Calculated properties

formula	space group	case	theory	result
LiCaGaN2	P21/c	holes	HSE06+SOC	thermoelectric power at 300 K and a carrier density of 1e+18 cm⁻³ 596 uV/K; thermoelectric power at 300 K and a carrier density of 1e+19 cm⁻³ 400 uV/K; thermoelectric power at 300 K and a carrier density of 1e+20 cm⁻³ 218 uV/K; thermoelectric power at 300 K and a carrier density of 1e+21 cm⁻³ 77 uV/K
orthorhombic Rb$_2$CuCl$_3$	Pnma	conduction electrons	r2SCAN+SOC	thermoelectric power at 300 K and a carrier density of 1e+18 cm⁻³ -386 uV/K; thermoelectric power at 300 K and a carrier density of 1e+19 cm⁻³ -197 uV/K; thermoelectric power at 300 K and a carrier density of 1e+20 cm⁻³ -65 uV/K